Simulation summary

- Sc3ZnC (Pm-3m): DFT-HSE06 density of states within about 0.2 eV of the Fermi level 0.884 states/eV per atom
- Ta₅Ti₃ (P4/mmm): PBEsol+DMFT largest lasting moment of a d shell in the paramagnet 0.296 μB, largest instantaneous moment of a d shell 1.638 μB, mass enhancement of the quasiparticles 1.109
- Ta₃V₄Sn (P4/mmm): DFT-r2SCAN resistivity times mean free path along worst axis 36.3 ×10⁻¹⁶ Ω m²
- β-MoSi2 (P6222): DFT-HSE06 calculated band gap 0.54 eV